formula; symmetry; theory; remark; result
Fr2Ga2Bi2O; C2/m; r2SCAN+D3(BJ); -; "unit cell volume 458.9 Å³; number of atoms in the cell 14; volume per atom 32.78 Å³"
MnFe2Cd; P4/mmm; DFT-LDA; doubtful; "unit cell volume 49.42 Å³; number of atoms in the cell 4"
Ga2SeS; R3m; PBE+D3(BJ); -; unit cell volume (hexagonal axes, 12 atoms) 278.1 Å³
MgTiF6; R-3; SCAN; -; "unit cell volume (hexagonal axes) 309.4 Å³; number of atoms in the cell 24"
AlTi2N MAX phase; -; r2SCAN meta-GGA; -; "unit cell volume 104.5 Å³; number of atoms in the cell 8"
PtIr2ThB2; Cmmm; r2SCAN+rVV10; -; unit cell volume (Z = 2) 168.5 Å³
Al2In2P3As; Pm; PET-OMat-S (machine-learned potential); -; unit cell volume (8 atoms) 193.5 Å³
Ir2CoNiO6; P2/m; r2SCAN+U; -; unit cell volume (40 atoms) 414.0 Å³
ZnNi3FeRuO8; R3m; r2SCAN+U; -; unit cell volume (hexagonal axes, 42 atoms) 442.7 Å³
MnBa2Te3; Pnma; r2SCAN+rVV10; -; "unit cell volume 871.7 Å³; number of formula units Z 4; volume per atom 36.32 Å³"
xenon; Fm-3m; r2SCAN+D3(BJ); -; "unit cell volume 244.8 Å³; number of atoms in the cell 4"
CoCu2; P-3m1; WC; -; "unit cell volume 33.33 Å³; number of formula units Z 1; volume per atom 11.11 Å³"
PAsO4; Pnma; r2SCAN+D3(BJ); -; "unit cell volume 297.5 Å³; number of formula units Z 4"
zinc diphosphate; P2_1/c; r2SCAN meta-GGA; -; "unit cell volume 481.8 Å³; number of formula units Z 4"
RhRuLaAs2; I-4m2; r2SCAN meta-GGA; -; "unit cell volume (10 atoms) 193.2 Å³; volume per atom 19.32 Å³"
magnesium hexafluorostannate; P312; DFT-LDA; -; "unit cell volume 94.81 Å³; number of atoms in the cell 8"
In3Pt12Fe; P4/mmm; MACE-MPA-0 (machine-learned potential); -; "unit cell volume 259.8 Å³; number of formula units Z 1"
C16H15NO; P1; r2SCAN+rVV10; -; "unit cell volume 590.0 Å³; number of atoms in the cell 66"
MoV2O8; Cmm2; r2SCAN meta-GGA; -; unit cell volume (22 atoms) 289.0 Å³
AgLiCl2; Pmn2_1; PET-MAD-S 1.6+D3(BJ) (machine-learned potential); -; "unit cell volume (Z = 2) 182.3 Å³; volume per atom 22.78 Å³"
Li2AuSn2; I41/amd; PET-OMAD-S (machine-learned potential); -; "unit cell volume (Z = 4) 405.7 Å³; volume per atom 20.28 Å³"
copper gallium disulfide; Cc; r2SCAN meta-GGA; -; "unit cell volume 297.5 Å³; number of atoms in the cell 16; volume per atom 18.59 Å³"
BeZnGe2Bi4; I-4; PET-OMat-S (machine-learned potential); -; "unit cell volume (16 atoms) 497.8 Å³; volume per atom 31.11 Å³"
Na2Pd3Se4; Fmmm; r2SCAN meta-GGA; -; unit cell volume (Z = 4) 827.3 Å³